Computed values

crystal	symmetry	case	method	result
tetragonal Al2AsSe4	#126	-	r2SCAN+rVV10	energy above hull 40 meV/atom; cohesive energy 3.76 eV/atom; density 4.23 g/cm³
Li3Ce3HfS8	R-3m	-	DFT (r2SCAN)	field gradient Vzz (Li) 0.036 ×10²¹ V/m²; field gradient's asymmetry (Li) 0.62; quadrupole coupling size (Li) 0.035 MHz; highest NQR line (Li) 0.018 MHz; field gradient Vzz (Hf) 0.049 ×10²¹ V/m²; field gradient's asymmetry (Hf) 0.01
monoclinic Ag2CdSnS4	#7	n-type carriers	r2SCAN with spin–orbit coupling	highest power factor over relaxation time (300 K) 1.5 ×10¹⁰ W/(m K² s); highest power factor over relaxation time (600 K) 4.0 ×10¹⁰ W/(m K² s); highest power factor over relaxation time (900 K) 7.2 ×10¹⁰ W/(m K² s)
rhombohedral Ba4Nb2WO12	#160	-	DFT (r2SCAN)	nearest neighbours (W–O) 1.81 Å; nearest neighbours (Nb–O) 1.85 Å; nearest neighbours (Ba–O) 2.73 Å
monoclinic Hg2(AsO4)F	#15	Co substitutional on Hg (Co_Hg), Wyckoff site 8f, x = 0.15, y = 0.39, z = 0.84, chemical potentials fixed by the decomposition phases	r2SCAN with HSE06 band edges	formation energy with Fermi level in mid gap 0.09 eV
orthorhombic Al2In2N2PAs	#25	-	TASK	density of states within about 0.4 eV of the Fermi level 0.100 states/eV per atom
monoclinic Ag7Te3S	#8	-	DFT (r2SCAN)	states at the Fermi level per eV per atom of its element (Ag 4d) 0.13; states at the Fermi level per eV per atom of its element (Te 5s) 0.007; states at the Fermi level per eV per atom of its element (Te 5p) 0.84; states at the Fermi level per eV per atom of its element (S 3p) 0.44
trigonal LiTlS	#156	shear strain of +3.38% between the [0001] and [1-100] directions	DFT-PBEsol	lowest optical phonon at the zone centre (negative if imaginary) 106.0 cm⁻¹; mean electronic relative permittivity 7.448; long-wavelength refractive index (mean over directions) 2.729
α-Al2O3	R-3c	Y on Al's site next to interstitial O	hybrid DFT (HSE06)	binding energy (positive if they attract) (Y_Al(+1) + O_i(+1) → Y_Al–O_i(+2)) 0.42 eV; binding energy (positive if they attract) (Y_Al(0) + O_i(+1) → Y_Al–O_i(+1)) 0.60 eV; binding energy (positive if they attract) (Y_Al(0) + O_i(0) → Y_Al–O_i(0)) 0.64 eV
orthorhombic Nb4Mn3Ru	#47	-	DFT (r2SCAN)	states at the Fermi level per eV per atom of its element (Nb 4d) 0.31; states at the Fermi level per eV per atom of its element (Mn 3d) 0.34; states at the Fermi level per eV per atom of its element (Ru 4d) 0.28
orthorhombic CaMn2Al10	#63	-	DFT (r2SCAN)	formation energy -0.2 eV/atom
rhombohedral ordered CdSe0.2S0.8	#160	(11-20) surface	r2SCAN+rVV10	surface energy 0.6 J/m2